Calculated properties

According to r2SCAN meta-GGA, Pb₄ZnS₄Se [#160] has a unit cell volume (hexagonal axes, 30 atoms) of 954.0 Å³.

According to r2SCAN meta-GGA, Hf2ZrTiO8 [C2/m] has a unit cell volume of 288.2 Å³ and a number of formula units Z of 2.

According to DFT (PBE), FeIr3 [Pm-3m] (remark: not the ground state) has a unit cell volume of 56.01 Å³ and a number of atoms in the cell of 4.

According to r2SCAN+rVV10, Li₄RhH₄F [#87] has a unit cell volume of 200.2 Å³ and a number of atoms in the cell of 20.

At the PBE+D3 level, Bi₂MoO₆ [#14] (remark: D3 may have made this false) shows a unit cell volume (144 atoms) of 2176 Å³.

At the r2SCAN meta-GGA level, ScCu₃ [#194] shows a unit cell volume (Z = 2) of 113.3 Å³ and a volume per atom of 14.16 Å³.

According to rev-vdW-DF2, Ge₂VSbSe₅ [#156] has a unit cell volume (9 atoms) of 206.8 Å³.

At the DFT (PBE) level, YScBN₃ [#12] shows a unit cell volume of 265.3 Å³, a number of formula units Z of 4 and a volume per atom of 11.05 Å³.

According to rev-vdW-DF2, germanium disulfide [#137] has a unit cell volume (6 atoms) of 133.0 Å³.

At the DFT (PBEsol) level, Ca₂Pd₆B [#225] shows a unit cell volume of 559.1 Å³, a number of atoms in the cell of 36 and a volume per atom of 15.53 Å³.

At the MACE-MPA-0+D3(BJ) (machine-learned potential) level, Sr₄CaO₅ [#87] shows a unit cell volume of 328.7 Å³ and a number of formula units Z of 2.

At the r2SCAN+rVV10 level, CaZn₂ [#74] shows a unit cell volume of 243.5 Å³ and a number of atoms in the cell of 12.

According to r2SCAN meta-GGA, MoNi3Pd4 [P-4m2] has a unit cell volume (8 atoms) of 106.8 Å³ and a volume per atom of 13.34 Å³.

At the DFT (PBEsol) level, NaLiZrMoO₆ [#146] shows a unit cell volume (hexagonal axes, 30 atoms) of 349.2 Å³ and a volume per atom of 11.64 Å³.

At the DFT (PBEsol) level, Pb₂SnNbO₆ [#160] shows a unit cell volume (hexagonal axes, Z = 3) of 426.8 Å³.

According to r2SCAN meta-GGA, K₂NiH₆ [#164] has a unit cell volume of 119.7 Å³ and a number of formula units Z of 1.